First-principles data

orthorhombic Bi4S3Se3 [Pmc21]
functional: r2SCAN+rVV10
minimum bismuth–sulfur bond distance d_min: 2.69 angstrom
minimum bismuth–selenium bond distance d_min: 2.72 angstrom

tetragonal As4Nb5Pd4 [I4/m]
functional: DFT-r2SCAN
G: 60.7 GPa
Young's modulus E: 164 GPa
Poisson's ratio σ: 0.35
ρ_calc: 9.39 g/cm3
bulk modulus under hydrostatic loading: 180 GPa
universal anisotropy index (5G_V/GR + KV/KR − 6): 0.23

tetragonal As4HgMgSi2 [I-4]
functional: DFT-r2SCAN
valence-band hole effective mass within the ab plane: 0.56 m_0
m*h,∥c: 0.41 m_0

tetragonal Ti5Se4(110) on tetragonal Ta2Se(001)
functional: r2SCAN+rVV10
work of separation per unit area: 0.669 J m-2
shortest interfacial contact distance: 2.70 angstrom
work function of Ti5Se4 minus that of Ta2Se: -0.217 eV

chromium(110)/zirconium nitride (001) (rock salt type) interface
functional: r2SCAN+rVV10
interface separation energy: 2.55 J m-2
work of adhesion Wad (at most 2γ_metal): 2.55 J m-2
equilibrium contact angle: 101 deg
interfacial distance: 2.40 angstrom

trigonal Cl6MgRbRh [P312]
functional: r2SCAN+rVV10
Cl quadrupolar coupling constant CQ (absolute value): 34.3 MHz
highest Cl NQR frequency: 17.9 MHz

tetragonal AuNPdSr2 [P4/mmm]
functional: DFT-r2SCAN
mean Bader charge on strontium atoms: 1.41 e
mean Bader charge on palladium atoms: -0.22 e
mean Bader charge on gold atoms: -1.20 e
mean Bader charge on nitrogen atoms: -1.41 e

trigonal Cu2Mg2Sb4Sr3 [P-3m1]
functional: r2SCAN with spin–orbit coupling
remark: The undoped crystal's own electrons and holes change the coefficient by 10 μV/K or more up to 10¹⁸ per cm³ at 600 K and up to 10¹⁹ at 900 K, and the second set's often at heavier doping and lower temperature too. Those values hang on the gap, and on giving electrons and holes the same relaxation time. r2SCAN usually makes a gap too narrow. HSE06 gives these bands a gap of 0.60 eV
undoped Seebeck coefficient at 300 K in the density-of-states scattering model: 574 μV/K
undoped Seebeck coefficient at 600 K in the density-of-states scattering model: 297 μV/K
undoped Seebeck coefficient at 900 K in the density-of-states scattering model: 206 μV/K

rhombohedral AsSeY2 [R-3m]
functional: DFT-r2SCAN
elastic stiffness constant C11: 150 GPa
elastic stiffness constant C12: 40.9 GPa
elastic stiffness constant C13: 55.5 GPa
elastic stiffness constant C33: 126 GPa
elastic stiffness constant C44: 68.1 GPa
elastic stiffness constant C14: 21.6 GPa

triclinic MgO6V3 [P1]
functional: r2SCAN+U
effective density of states at the valence band edge at 300 K: 3.3e+20 per cm³
splitting between the top valence band and the next same-spin band: 0.20 eV
ΔE to VB top of opposite spin: 2.47 eV

Si5Ge4Sn [Imm2], at 4 GPa
functional: DFT-HSE06
volume: 21.4 A^3/atom

La3Ta0.2Sb0.8O7 [Cmcm], random solid solution
functional: DFT-HSE06
calculated band gap with SOC: 4.82 eV
calculated Eg^dir: 5.26 eV
calculated band-gap bowing: -0.72 eV
bowing parameter with spin-orbit coupling: -0.77 eV